## defect chalcopyrite zinc thiogallate in I-4, no. 82, Mg-for-Ga substitution (Mg<sub>Ga</sub>), Wyckoff position 2b at (0, 0, 0.5), most favourable chemical potential limit for the defect
r2SCAN with HSE06 band edges results
remark: further charges may be stable
ΔE<sub>f</sub>(q = +1) with the Fermi energy at the VBM: 1.72 eV
ΔE<sub>f</sub>(q = 0) with the Fermi energy at the VBM: 1.51 eV
ΔE<sub>f</sub>(q = -1) with the Fermi energy at the VBM: 2.21 eV

## Ruddlesden–Popper Sr<sub>3</sub>Ti<sub>2</sub>O<sub>7</sub>, Li-for-Sr substitution (Li<sub>Sr</sub>), at (0, 0, 0.18), Wyckoff 4e, for the growth condition that minimizes the defect's E<sub>f</sub>
r2SCAN with HSE06 band edges results
remark: further charges may be stable
ΔE<sub>f</sub>(q = +2) with the Fermi energy at the VBM: 0.20 eV
ΔE<sub>f</sub>(q = +1) with the Fermi energy at the VBM: 1.17 eV
ΔE<sub>f</sub>(q = -1) with the Fermi energy at the VBM: 2.98 eV

## tetragonal silver indium sulfide, S-site vacancy (V<sub>S</sub>), optimal growth conditions for forming the defect
r2SCAN with HSE06 band edges results
remark: further charges may be stable
ΔE<sub>f</sub>(q = +2) with the Fermi energy at the VBM: 0.58 eV
ΔE<sub>f</sub>(q = 0) with the Fermi energy at the VBM: 1.48 eV

## Hf2TiS6 in C2/m, Nb on Ti's site, in the growth that favours it most
r2SCAN+rVV10 with HSE06 band edges results
ΔE<sub>f</sub>(q = +1) with the Fermi energy at the VBM: -0.45 eV
ΔE<sub>f</sub>(q = 0) with the Fermi energy at the VBM: 0.47 eV
ΔE<sub>f</sub>(q = -1) with the Fermi energy at the VBM: 1.79 eV

## CaSi<sub>2</sub>O<sub>5</sub> in P-1, no. 2, Cl-for-O substitution (Cl<sub>O</sub>), Wyckoff position 2i (0.07, 0.2, 0.39), at the chemical potential limit that most favours the defect
r2SCAN with HSE06 band edges results
ΔE<sub>f</sub>(q = +1) with the Fermi energy at the VBM: -1.43 eV
ΔE<sub>f</sub>(q = 0) with the Fermi energy at the VBM: 4.15 eV
ΔE<sub>f</sub>(q = -1) with the Fermi energy at the VBM: 8.54 eV

## AgPS in Pnma, S vacancy, in the growth that favours it most
r2SCAN with HSE06 band edges results
ΔE<sub>f</sub>(q = 0) with the Fermi energy at the VBM: 0.78 eV
ΔE<sub>f</sub>(q = -1) with the Fermi energy at the VBM: 2.04 eV
ΔE<sub>f</sub>(q = -2) with the Fermi energy at the VBM: 3.51 eV

## monoclinic aluminum niobate, Mg-for-Al substitution (Mg<sub>Al</sub>), optimal growth conditions for forming the defect
r2SCAN with HSE06 band edges results
remark: further charges may be stable
ΔE<sub>f</sub>(q = 0) with the Fermi energy at the VBM: 2.05 eV
ΔE<sub>f</sub>(q = -1) with the Fermi energy at the VBM: 3.49 eV

## Ga<sub>2</sub>TeS<sub>2</sub> in I4<sub>1</sub>md, no. 109, Te-on-Ga antisite (Te<sub>Ga</sub>), optimal growth conditions for forming the defect
r2SCAN+rVV10 with HSE06 band edges results
remark: further charges may be stable
ΔE<sub>f</sub>(q = +3) with the Fermi energy at the VBM: 1.38 eV
ΔE<sub>f</sub>(q = +2) with the Fermi energy at the VBM: 1.36 eV
ΔE<sub>f</sub>(q = +1) with the Fermi energy at the VBM: 1.34 eV
ΔE<sub>f</sub>(q = 0) with the Fermi energy at the VBM: 2.13 eV
ΔE<sub>f</sub>(q = -1) with the Fermi energy at the VBM: 3.50 eV
ΔE<sub>f</sub>(q = -2) with the Fermi energy at the VBM: 5.62 eV

## C19H13BrO3S in P-1, C vacancy, site 2i at 0.1 0.12 0.43, in equilibrium with the phases into which the crystal would decompose
r2SCAN+rVV10 with HSE06 band edges results
ΔE<sub>f</sub>(q = 0) with the Fermi energy at the VBM: 0.81 eV
ΔE<sub>f</sub>(q = -1) with the Fermi energy at the VBM: 4.26 eV

## DyNbO4 in I41/a, Tb on Dy's site, in the growth that favours it most
r2SCAN with HSE06 band edges results
remark: further charges may be stable
ΔE<sub>f</sub>(q = 0) with the Fermi energy at the VBM: -0.01 eV

## NaErS<sub>2</sub> in R-3m, no. 166, N-for-S substitution (N<sub>S</sub>), optimal growth conditions for forming the defect
r2SCAN with HSE06 band edges results
ΔE<sub>f</sub>(q = +2) with the Fermi energy at the VBM: 0.94 eV
ΔE<sub>f</sub>(q = 0) with the Fermi energy at the VBM: 2.21 eV
ΔE<sub>f</sub>(q = -1) with the Fermi energy at the VBM: 3.07 eV

## AgScP<sub>2</sub>S<sub>6</sub> in P-31c, no. 163, Br-for-S substitution (Br<sub>S</sub>), optimal growth conditions for forming the defect
r2SCAN+rVV10 with HSE06 band edges results
remark: further charges may be stable
ΔE<sub>f</sub>(q = +1) with the Fermi energy at the VBM: 0.05 eV
ΔE<sub>f</sub>(q = 0) with the Fermi energy at the VBM: 1.62 eV
ΔE<sub>f</sub>(q = -1) with the Fermi energy at the VBM: 3.18 eV

## columbite-type magnesium metavanadate in Pbcn, no. 60, Ni-for-Mg substitution (Ni<sub>Mg</sub>), optimal growth conditions for forming the defect
r2SCAN with HSE06 band edges results
remark: further charges may be stable
ΔE<sub>f</sub>(q = +2) with the Fermi energy at the VBM: -1.67 eV
ΔE<sub>f</sub>(q = +1) with the Fermi energy at the VBM: -0.86 eV
ΔE<sub>f</sub>(q = 0) with the Fermi energy at the VBM: 0.10 eV

## beta-strontium orthosilicate, Sm-for-Sr substitution (Sm<sub>Sr</sub>), at (0.03, 0.0, 0.3), Wyckoff 4e, for the growth condition that minimizes the defect's E<sub>f</sub>
r2SCAN with HSE06 band edges results
remark: further charges may be stable
ΔE<sub>f</sub>(q = +1) with the Fermi energy at the VBM: -4.04 eV
ΔE<sub>f</sub>(q = -1) with the Fermi energy at the VBM: 8.03 eV
ΔE<sub>f</sub>(q = -2) with the Fermi energy at the VBM: 14.25 eV
ΔE<sub>f</sub>(q = -3) with the Fermi energy at the VBM: 20.88 eV

## Ba<sub>2</sub>Mg(BO<sub>3</sub>)<sub>2</sub> in R-3m, no. 166, interstitial O (O<sub>i</sub>), optimal growth conditions for forming the defect
r2SCAN with HSE06 band edges results
remark: further charges may be stable
ΔE<sub>f</sub>(q = +2) with the Fermi energy at the VBM: 3.22 eV
ΔE<sub>f</sub>(q = 0) with the Fermi energy at the VBM: 2.69 eV
ΔE<sub>f</sub>(q = -1) with the Fermi energy at the VBM: 4.65 eV
ΔE<sub>f</sub>(q = -2) with the Fermi energy at the VBM: 6.93 eV

## BaAl<sub>4</sub>O<sub>7</sub> in Pnma, no. 62, Mg-for-Al substitution (Mg<sub>Al</sub>), 8d site (0.16, 0.0, 0.8), growth conditions most favorable to the defect
r2SCAN with HSE06 band edges results
remark: further charges may be stable
ΔE<sub>f</sub>(q = +1) with the Fermi energy at the VBM: 2.07 eV
ΔE<sub>f</sub>(q = 0) with the Fermi energy at the VBM: 1.87 eV
ΔE<sub>f</sub>(q = -1) with the Fermi energy at the VBM: 3.73 eV

## wurtz-kesterite copper zinc silicon sulfide, H at an interstitial site (H<sub>i</sub>), optimal growth conditions for forming the defect
r2SCAN with HSE06 band edges results
ΔE<sub>f</sub>(q = +1) with the Fermi energy at the VBM: 0.76 eV
ΔE<sub>f</sub>(q = 0) with the Fermi energy at the VBM: 2.29 eV
ΔE<sub>f</sub>(q = -1) with the Fermi energy at the VBM: 3.39 eV

## NdCuS2 in P21/c, neodymium on the copper site, in the growth that favours it most
r2SCAN with HSE06 band edges results
ΔE<sub>f</sub>(q = +2) with the Fermi energy at the VBM: 1.25 eV

## BaSnSi3O9 in P-6c2, Sb on Sn's site, in the growth that favours it most
r2SCAN with HSE06 band edges results
ΔE<sub>f</sub>(q = +1) with the Fermi energy at the VBM: -3.38 eV
ΔE<sub>f</sub>(q = -1) with the Fermi energy at the VBM: 5.33 eV

## AlSb in F-43m, Sb on Al's site, in the growth that favours it most
r2SCAN+rVV10 with HSE06 band edges results
ΔE<sub>f</sub>(q = +2) with the Fermi energy at the VBM: 0.17 eV
ΔE<sub>f</sub>(q = +1) with the Fermi energy at the VBM: 0.62 eV
ΔE<sub>f</sub>(q = 0) with the Fermi energy at the VBM: 1.52 eV
ΔE<sub>f</sub>(q = -1) with the Fermi energy at the VBM: 3.17 eV
ΔE<sub>f</sub>(q = -2) with the Fermi energy at the VBM: 4.97 eV
ΔE<sub>f</sub>(q = -3) with the Fermi energy at the VBM: 7.10 eV

## Zn3BeS4 in I-42m, interstitial S, in the growth that favours it most
r2SCAN with HSE06 band edges results
ΔE<sub>f</sub>(q = +2) with the Fermi energy at the VBM: 1.66 eV
ΔE<sub>f</sub>(q = +1) with the Fermi energy at the VBM: 1.84 eV
ΔE<sub>f</sub>(q = 0) with the Fermi energy at the VBM: 2.54 eV
ΔE<sub>f</sub>(q = -1) with the Fermi energy at the VBM: 6.38 eV
ΔE<sub>f</sub>(q = -2) with the Fermi energy at the VBM: 9.43 eV

## tetragonal bismuth oxychloride, Pb-for-Bi substitution (Pb<sub>Bi</sub>), optimal growth conditions for forming the defect
r2SCAN+rVV10 with HSE06 band edges results
ΔE<sub>f</sub>(q = 0) with the Fermi energy at the VBM: 1.13 eV
ΔE<sub>f</sub>(q = -1) with the Fermi energy at the VBM: 2.06 eV

## rhombohedral indium monoselenide, Br-for-Se substitution (Br<sub>Se</sub>), Wyck. 3a, frac. coords. 0 0 0.28, most defect-favoring growth limit
r2SCAN+rVV10 with HSE06 band edges results
ΔE<sub>f</sub>(q = +1) with the Fermi energy at the VBM: 0.03 eV
ΔE<sub>f</sub>(q = 0) with the Fermi energy at the VBM: 1.16 eV
ΔE<sub>f</sub>(q = -1) with the Fermi energy at the VBM: 2.50 eV

## Au<sub>3</sub>SnP<sub>7</sub> in P2<sub>1</sub>/m, no. 11, Ge-for-P substitution (Ge<sub>P</sub>), at (0.26, 0.25, 0.71), Wyckoff 2e, for the growth condition that minimizes the defect's E<sub>f</sub>
r2SCAN with HSE06 band edges results
ΔE<sub>f</sub>(q = 0) with the Fermi energy at the VBM: 0.51 eV
ΔE<sub>f</sub>(q = -1) with the Fermi energy at the VBM: 0.53 eV